InGa3PSb3 [Cm] was studied in LDA, where its unit-cell volume equals 354.1 Å³ and its number of formula units Z equals 2.
Cl6CoCrCs [F-43m] was studied in r2SCAN+U, where its unit-cell volume (36 atoms) equals 927.7 Å³.
LiPS4Zn [I-4] was studied in PET-OMat-S (machine-learned potential), where its unit-cell volume equals 307.8 Å³, its number of atoms in the cell equals 14 and its volume per atom equals 21.98 Å³.
HfAg [P4/nmm] was studied in rSCAN, where its unit-cell volume equals 76.78 Å³, its number of atoms in the cell equals 4 and its volume per atom equals 19.19 Å³.
Within mBEEF, hexagonal O3Y2 [P-3m1] is found to have a unit-cell volume (5 atoms) of 68.30 Å³.
Within r2SCAN, Os3ScTaZr [P4mm] is found to have a unit-cell volume (Z = 1) of 100.0 Å³.
Al2C4Nb3Ti3 [P-3m1] was studied in PET-OMat-S (machine-learned potential), where its unit-cell volume equals 159.2 Å³ and its number of atoms in the cell equals 12.
Within r2SCAN+rVV10, CuAl4Ge4P7 [F-43m] is found to have a unit-cell volume (64 atoms) of 1310 Å³.